First-principles data

| crystal | symmetry | theory | result |
|---|---|---|---|
| hexagonal intermetallic Mn5Co | P-62m | OFR2 | volume of the unit cell (6 atoms) 61.22 Å³ |
| tetragonal GeS2 | P4_2/mnm | PET-OMAD-S (machine-learned potential) | volume of the unit cell 117.6 Å³; number of formula units Z 2; volume per atom 19.60 Å³ |
| trigonal intermetallic La3ScIn2 | P-3m1 | PET-MAD-S 1.6 (machine-learned potential) | volume of the unit cell (Z = 1) 180.2 Å³ |
| wurtzite-stannite Cu2CdGeS4 | Pmn21 | BEEF-vdW | volume of the unit cell 334.1 Å³; number of formula units Z 2 |
| monoclinic Cu3ZnMg2Sr2Si4 | Cm | hybrid DFT (HSE06) | volume of the unit cell (Z = 2) 453.1 Å³ |
| rhombohedral ScAl2Ga2N5 (scandium aluminum gallium nitride) | R3m | MACE-MPA-0 (machine-learned potential) | volume of the unit cell (hexagonal axes) 355.7 Å³; number of formula units Z 3; volume per atom 11.86 Å³ |
| Rb2ZrCl6 | I4/m | hybrid DFT (HSE06) | volume of the unit cell 567.2 Å³; number of atoms in the cell 18 |
| AgIn | P-3m1 | AM05 | volume of the unit cell 83.00 Å³; number of formula units Z 2; volume per atom 20.75 Å³ |
| monoclinic intermetallic Ti2NiAl5 | P2 | DFT (PBE) | volume of the unit cell 123.8 Å³; number of formula units Z 1; volume per atom 15.48 Å³ |
| trigonal TlErMo2O8 (thallium erbium molybdenum oxide) | P-3m1 | DFT (r2SCAN) | volume of the unit cell (Z = 1) 230.4 Å³ |
| TiAu2Al | P63/mmc | DFT (r2SCAN) | volume of the unit cell 137.9 Å³; number of atoms in the cell 8 |
| tetragonal CsRbLi2Se2 (cesium rubidium lithium selenide) | P4mm | PET-OMat-S (machine-learned potential) | volume of the unit cell 172.9 Å³; number of formula units Z 1 |